Calculations on TiNbAl4 in #6 with SCAN (remark: doubtful: it includes the strain energy of another functional's geometry) yield a TiAl2–NbAl2 mixing energy (Cmmm endmembers as reference) of -8.806 meV per atom.